Simulation summary

HSE06 hybrid DFT run on 6H-SiC (P63mc), C vacancy, site 2b at 1/3 2/3 0.04 (remark: further charges may be stable) finished: transition level above valence band (+2/+1) = 1.71 eV, transition level below conduction band (+2/+1) = 1.20 eV, transition level above valence band (+1/0) = 1.80 eV, transition level below conduction band (+1/0) = 1.11 eV, transition level above valence band (0/-2) = 2.83 eV, transition level below conduction band (0/-2) = 0.09 eV
r2SCAN meta-GGA run on TiSb2 (I4/mcm), (100) surface, ending in Sb over Ti finished: work function = 4.94 eV
r2SCAN+rVV10 run on tetragonal LiUO2(AsO4)·4H2O (P4/n) finished: electron density of states mass = 41 m_e, effective density of conduction states at 300 K = 6.6e+21 per cm³, distance to the next conduction band = 0.00 eV, hole mass = 27 m_e, hole mass within layers = 27 m_e, hole density of states mass = 16 m_e
r2SCAN+rVV10 and r2SCAN run on monoclinic ScSbS3 (P21/m) finished: electron Frohlich coupling = 1.18, electron polaron binding = 44 meV, electron polaron mass = 0.99 m_e, hole Frohlich coupling = 1.06, hole polaron binding = 39 meV, hole polaron mass = 0.76 m_e
r2SCAN meta-GGA run on orthorhombic Y2PtP (Amm2), lattice parameters set to Ca2PtP values finished: mean distance to the nearest neighbour = 2.721 Å, mean distance from the Y site to its 13 nearest neighbours = 3.330 Å
r2SCAN meta-GGA run on monoclinic La2Cu2Zn3 (C2/m) finished: width of hyperbolic range = 0.00 eV, mean interband ε2 from 800 to 2500 nm = 52
r2SCAN+rVV10 run on monoclinic NaCa3GaAs2Te2 (P21/c), neutral missing Te atom, in the tellurium-rich limit finished: formation energy = 4.47 eV
r2SCAN meta-GGA run on tetragonal BaZn3Al4 (P4/mmm) finished: interband ε2 (3 eV) = 20, interband ε2 (5 eV) = 3.4
HSE06 hybrid DFT run on trigonal Ba3Ti2PbO9 (P-3m1) finished: calculated widest gap near the Fermi level = 3.342 eV, calculated gap between filled and empty levels = 3.342 eV
r2SCAN+U+rVV10 run on monoclinic CrF5 (C2/c) finished: electron mass (normal to the bc plane) = 5.5 m_e, electron mass (along b) = 6.3 m_e, electron mass (along c) = 7.0 m_e
r2SCAN meta-GGA run on Ba4AgTi3O12 (Im-3m) finished: field gradient's asymmetry (Ti) = 0.00, quadrupole coupling size (Ti) = 1.70 MHz, highest NQR line (Ti) = 0.363 MHz
DFT (PBEsol) run on tetragonal CdIn2S4 (I-42m), [001], [100] shear strain component = +3% (remark: doubtful) finished: static dielectric constant = 10.0; vs measured: unstrained CdIn2S4 (Fd-3m): static permittivity 17
HSE06 hybrid DFT run on monoclinic K2RhH2F8 (P21/c) finished: calculated band gap = 2.57 eV
PET-OMat-S (machine-learned potential) run on LiAgAlGaS4 (I-4) finished: volume = 21.1 Å³/atom
DFT (PBEsol) run on tetragonal Ti5Re3 (P4/mmm) finished: lowest optical phonon at the zone centre (negative if imaginary) = 56.72 cm⁻¹, resistivity from phonons at 300 K (in the basal plane) = 35.55 μΩ cm, resistivity from phonons at 300 K (along c) = 84.46 μΩ cm, electron-phonon coupling constant λ = 0.815, electrons' mean free path at 300 K = 2.663 nm
r2SCAN meta-GGA run on Bi2MgHfO6 (R3) finished: bulk modulus = 87 GPa